DFT results

According to r2SCAN, NaCuHfTeSe$_2$ (space group Cmcm, no. 63) has a main component V$_{zz}$ of the EFG tensor at Na of 0.25 ×10²¹ V/m², an EFG asymmetry (Na) of 0.65, an absolute value of the nuclear quadrupole coupling constant of sodium of 0.634 MHz, a highest Na NQR frequency of 0.339 MHz, a main component V$_{zz}$ of the EFG tensor at Cu of -1.01 ×10²¹ V/m² and an EFG asymmetry (Cu) of 0.98.

At the r2SCAN level, Ba$_2$InAl (space group Imm2, no. 44) shows a main component V$_{zz}$ of the EFG tensor at In of -8.15 ×10²¹ V/m², an EFG asymmetry (In) of 0.11, an absolute value of the nuclear quadrupole coupling constant of indium of 152 MHz, a highest In NQR frequency of 25.3 MHz, a main component V$_{zz}$ of the EFG tensor at Al of -1.44 ×10²¹ V/m² and an EFG asymmetry (Al) of 0.15.

According to r2SCAN, CaZr4N5 (space group Immm) has a main component V$_{zz}$ of the EFG tensor at Ca of -3.07 ×10²¹ V/m², an EFG asymmetry (Ca) of 0.52, an absolute value of the nuclear quadrupole coupling constant of calcium of 3.03 MHz and a highest Ca NQR frequency of 0.632 MHz.

According to r2SCAN, BaSnRuO6 (space group P-31c) has a main component V$_{zz}$ of the EFG tensor at Ru of -13.3 ×10²¹ V/m², an EFG asymmetry (Ru) of 0.09, an absolute value of the nuclear quadrupole coupling constant of ruthenium of 148 MHz, a highest Ru NQR frequency of 44.4 MHz, a main component V$_{zz}$ of the EFG tensor at O of 7.32 ×10²¹ V/m² and an EFG asymmetry (O) of 0.44.